Computed values

Formula, Space group, Case, Method, Result
PtCs₂C₂, "P3̄m1, #164", T = 600 K, r²SCAN, phonon frequency below which 50% of the heat is carried for a grain size of 100 nm 120 cm⁻¹; phonon frequency below which 90% of the heat is carried for a grain size of 100 nm 433 cm⁻¹
LaSrAsTe, "R3m, #160", T = 300 K, r²SCAN+rVV10, phonon frequency below which 50% of the heat is carried for a grain size of 100 nm 66 cm⁻¹; phonon frequency below which 90% of the heat is carried for a grain size of 100 nm 108 cm⁻¹
InCdSbTe, "R3m, #160", T = 600 K, r²SCAN+rVV10, phonon frequency below which 50% of the heat is carried for a grain size of 100 nm 37 cm⁻¹; phonon frequency below which 90% of the heat is carried for a grain size of 100 nm 83 cm⁻¹
FeAsP, P21/c, at 600 K, r²SCAN, phonon frequency below which 50% of the heat is carried for a grain size of 100 nm 131 cm⁻¹; phonon frequency below which 90% of the heat is carried for a grain size of 100 nm 264 cm⁻¹
MnZn₃S₄, "P3m1, #156", T = 600 K, r²SCAN, phonon frequency below which 50% of the heat is carried for a grain size of 100 nm 65 cm⁻¹; phonon frequency below which 90% of the heat is carried for a grain size of 100 nm 132 cm⁻¹
Si₂Te, "Cmcm, #63", T = 300 K, r²SCAN+rVV10, phonon frequency below which 50% of the heat is carried for a grain size of 100 nm 82 cm⁻¹; phonon frequency below which 90% of the heat is carried for a grain size of 100 nm 221 cm⁻¹
VCr₂AlO₆, "R3, #146", T = 600 K, r²SCAN+U, phonon frequency below which 50% of the heat is carried for a grain size of 100 nm 145 cm⁻¹; phonon frequency below which 90% of the heat is carried for a grain size of 100 nm 295 cm⁻¹
Be₂CdSe₃, "Fdd2, #43", T = 600 K, r²SCAN, phonon frequency below which 50% of the heat is carried for a grain size of 100 nm 43 cm⁻¹; phonon frequency below which 90% of the heat is carried for a grain size of 100 nm 152 cm⁻¹
Ba₂CaB₂O₆, "R3̄m, #166", T = 300 K, r²SCAN, phonon frequency below which 50% of the heat is carried for a grain size of 100 nm 107 cm⁻¹; phonon frequency below which 90% of the heat is carried for a grain size of 100 nm 282 cm⁻¹
Al₂Zn₃S₆, "R3, #146", T = 300 K, r²SCAN, phonon frequency below which 50% of the heat is carried for a grain size of 100 nm 63 cm⁻¹; phonon frequency below which 90% of the heat is carried for a grain size of 100 nm 137 cm⁻¹
CaFeSn(PO4)3, R3c, at 300 K, r²SCAN+U, phonon frequency below which 50% of the heat is carried for a grain size of 100 nm 75 cm⁻¹
AlCdAgTe₃, "Cm, #8", T = 300 K, r²SCAN+rVV10, phonon frequency below which 50% of the heat is carried for a grain size of 100 nm 34 cm⁻¹; phonon frequency below which 90% of the heat is carried for a grain size of 100 nm 99 cm⁻¹
CrAlMgS₄, "Imma, #74", T = 600 K, r²SCAN, phonon frequency below which 50% of the heat is carried for a grain size of 100 nm 89 cm⁻¹; phonon frequency below which 90% of the heat is carried for a grain size of 100 nm 248 cm⁻¹
SnCu₃Ba₄O₉, "Pm3̄n, #223", T = 300 K, r²SCAN, phonon frequency below which 50% of the heat is carried for a grain size of 100 nm 68 cm⁻¹; phonon frequency below which 90% of the heat is carried for a grain size of 100 nm 197 cm⁻¹
MnVO₅P, "P1̄, #2", T = 600 K, r²SCAN+U, phonon frequency below which 50% of the heat is carried for a grain size of 100 nm 86 cm⁻¹; phonon frequency below which 90% of the heat is carried for a grain size of 100 nm 268 cm⁻¹
AgK₂Sb, "Cmcm, #63", T = 300 K, r²SCAN+rVV10, phonon frequency below which 50% of the heat is carried for a grain size of 100 nm 33 cm⁻¹; phonon frequency below which 90% of the heat is carried for a grain size of 100 nm 105 cm⁻¹
Fe₂MgO₅, "Cmcm, #63", T = 300 K, r²SCAN+U, phonon frequency below which 50% of the heat is carried for a grain size of 100 nm 106 cm⁻¹; phonon frequency below which 90% of the heat is carried for a grain size of 100 nm 296 cm⁻¹
hexagonal InTbO₃, "P6₃cm, #185", T = 300 K, r²SCAN, phonon frequency below which 50% of the heat is carried for a grain size of 100 nm 71 cm⁻¹; phonon frequency below which 90% of the heat is carried for a grain size of 100 nm 150 cm⁻¹
InScMnS₄, "Imma, #74", T = 600 K, r²SCAN, phonon frequency below which 50% of the heat is carried for a grain size of 100 nm 50 cm⁻¹; phonon frequency below which 90% of the heat is carried for a grain size of 100 nm 146 cm⁻¹
Na₂CaVO₉P₂, "Pnma, #62", T = 300 K, r²SCAN+U, phonon frequency below which 50% of the heat is carried for a grain size of 100 nm 74 cm⁻¹; phonon frequency below which 90% of the heat is carried for a grain size of 100 nm 224 cm⁻¹
YbAl₃B₄O₁₂, "R32, #155", T = 300 K, r²SCAN, phonon frequency below which 50% of the heat is carried for a grain size of 100 nm 159 cm⁻¹; phonon frequency below which 90% of the heat is carried for a grain size of 100 nm 349 cm⁻¹
PdTa₂Se₂S₄, "C2/m, #12", T = 600 K, r²SCAN+rVV10, phonon frequency below which 50% of the heat is carried for a grain size of 100 nm 59 cm⁻¹; phonon frequency below which 90% of the heat is carried for a grain size of 100 nm 152 cm⁻¹
NaMnF4, P21/c, at 300 K, r²SCAN+U, phonon frequency below which 50% of the heat is carried for a grain size of 100 nm 71 cm⁻¹; phonon frequency below which 90% of the heat is carried for a grain size of 100 nm 263 cm⁻¹
DyTaO4, P2/c, at 600 K, r²SCAN, phonon frequency below which 50% of the heat is carried for a grain size of 100 nm 84 cm⁻¹; phonon frequency below which 90% of the heat is carried for a grain size of 100 nm 441 cm⁻¹